First-principles data

| Formula | Space group | Theory | Result |
|---|---|---|---|
| C6H8N12Zn | P-1 | r²SCAN+rVV10 | average Bader charge of Zn 1.32 e; average Bader charge of C 0.84 e; average Bader charge of N -0.62 e; average Bader charge of H 0.14 e |
| SnRbPSe4 | P21/m | r²SCAN+rVV10 | average Bader charge of Rb 0.82 e; average Bader charge of Sn 1.02 e; average Bader charge of P 0.55 e; average Bader charge of Se -0.60 e |
| Fe2Cu2La2Ba2O11 | P4mm | r²SCAN+U | average Bader charge of Ba 1.55 e; average Bader charge of La 2.19 e; average Bader charge of Cu 1.20 e; average Bader charge of Fe 1.85 e; average Bader charge of O -1.23 e |
| MnZnSrSe3 | Cmcm | r²SCAN | average Bader charge of Sr 1.54 e; average Bader charge of Zn 0.76 e; average Bader charge of Mn 1.20 e; average Bader charge of Se -1.17 e |
| Au2CuRbS2 | C2/m | r²SCAN+rVV10 | average Bader charge of Rb 0.84 e; average Bader charge of Cu 0.42 e; average Bader charge of Au -0.03 e; average Bader charge of S -0.60 e |
| Ag3SeS | C2/m | r²SCAN | average Bader charge of Ag 0.37 e; average Bader charge of Se -0.45 e; average Bader charge of S -0.67 e |
| AcKTe2 | R-3m | r²SCAN+rVV10 | average Bader charge of K 0.80 e; average Bader charge of Ac 1.92 e; average Bader charge of Te -1.36 e |
| KNaTeO3·3H2O | P31c | r²SCAN | average Bader charge of K 0.87 e; average Bader charge of Na 0.89 e; average Bader charge of H 0.62 e; average Bader charge of Te 2.25 e; average Bader charge of O -1.29 e |
| Ga3Zn4AuSr2 | P-4m2 | r²SCAN | average Bader charge of Sr 1.39 e; average Bader charge of Au -0.95 e; average Bader charge of Zn -0.15 e; average Bader charge of Ga -0.42 e |
| Sr2NBr (strontium nitride bromide) | R-3m | r²SCAN | average Bader charge of Sr 1.43 e; average Bader charge of N -2.02 e; average Bader charge of Br -0.85 e |
| Au3V12Ge | Pmmm | r²SCAN | average Bader charge of V 0.63 e; average Bader charge of Au -2.03 e; average Bader charge of Ge -1.42 e |
| C10H16MgO14 | P2/m | r²SCAN+rVV10 | average Bader charge of Mg 1.78 e; average Bader charge of H 0.58 e; average Bader charge of C 0.68 e; average Bader charge of O -1.27 e |